Computed values

NbPt2SeS2Te3 (Cm)
functional: r2SCAN+rVV10
average bond length from Se to its 3 closest atoms: 2.560 angstrom
average bond length from S to its 3 closest atoms: 2.443 angstrom